* TiCoRhCu (Pmmm): r2SCAN resistivity times mean free path along worst axis 32.0 ×10⁻¹⁶ Ω m², spin polarisation of current -50 %
* Cu2Ag2Au5 (C2/m): r2SCAN resistivity times mean free path along worst axis 12.1 ×10⁻¹⁶ Ω m²
* Al3 Nb3 Ni1 Si2 (P-62m): r2SCAN resistivity times mean free path along worst axis 61.4 ×10⁻¹⁶ Ω m²
* Mg5Bi (Cmmm): r2SCAN resistivity times mean free path along worst axis 11.6 ×10⁻¹⁶ Ω m²
* Sc2 Te4 Y1 (Cmcm): r2SCAN+rVV10 resistivity times mean free path along worst axis 85.3 ×10⁻¹⁶ Ω m², spin polarisation of current 6 %
* Al4 In1 Rh5 (P4/mmm): r2SCAN resistivity times mean free path along worst axis 19.2 ×10⁻¹⁶ Ω m²
* Pd8 Sn2 Zr1 (C2/m): r2SCAN resistivity times mean free path along worst axis 27.8 ×10⁻¹⁶ Ω m²
* silver subfluoride (Ag₂F): r2SCAN resistivity times mean free path along worst axis 101 ×10⁻¹⁶ Ω m²
* Ba4Mg3Ag2 (C2/m): r2SCAN resistivity times mean free path along worst axis 49.1 ×10⁻¹⁶ Ω m², spin polarisation of current 2 %
* Ba2 O5 V2 (P4/mmm): r2SCAN+U resistivity times mean free path along worst axis 214 ×10⁻¹⁶ Ω m²
* HfIrGa (P-62m): r2SCAN resistivity times mean free path along worst axis 46.8 ×10⁻¹⁶ Ω m², spin polarisation of current 12 %
* Mg1 Rh3 Sc2 (P-3m1): r2SCAN resistivity times mean free path along worst axis 18.7 ×10⁻¹⁶ Ω m²
* Ba2AuP3 (Fmmm): r2SCAN+rVV10 resistivity times mean free path along worst axis 101 ×10⁻¹⁶ Ω m²
* Pt1 Sr1 Zn2 (R3m): r2SCAN resistivity times mean free path along worst axis 27.0 ×10⁻¹⁶ Ω m²
* TiCu4ZnGa2 (P4/mmm): r2SCAN resistivity times mean free path along worst axis 19.0 ×10⁻¹⁶ Ω m²
* Be2 Co1 (Cmcm): r2SCAN resistivity times mean free path along worst axis 16.3 ×10⁻¹⁶ Ω m²
* Cu1 Ga3 Sc4 (Pmm2): r2SCAN resistivity times mean free path along worst axis 38.1 ×10⁻¹⁶ Ω m², spin polarisation of current 8 %
* Co3 Ni1 (R-3m): r2SCAN resistivity times mean free path along worst axis 9.53 ×10⁻¹⁶ Ω m², spin polarisation of current 51 %
* As2 Ge1 Y4 (I-42d): r2SCAN resistivity times mean free path along worst axis 38.4 ×10⁻¹⁶ Ω m², spin polarisation of current 84 %
* Eu1 Pb6 Y1 (P4/mmm): r2SCAN resistivity times mean free path along worst axis 13.9 ×10⁻¹⁶ Ω m²
* Ca2 In3 Y1 (P4/mmm): r2SCAN resistivity times mean free path along worst axis 26.5 ×10⁻¹⁶ Ω m²
* Cu3Al (Pmmm): r2SCAN resistivity times mean free path along worst axis 7.99 ×10⁻¹⁶ Ω m²
* Cu1 In5 Sc1 (P4/mmm): r2SCAN resistivity times mean free path along worst axis 14.4 ×10⁻¹⁶ Ω m²
* Ni14 Pt1 Rh1 (Amm2): r2SCAN resistivity times mean free path along worst axis 10.3 ×10⁻¹⁶ Ω m², spin polarisation of current 41 %